Q: What does r2SCAN+rVV10 give for ordered Ge0.5Si0.5Se2 (P2221, orthorhombic)?
A: The mean atomic volume is 26.3 A^3/atom.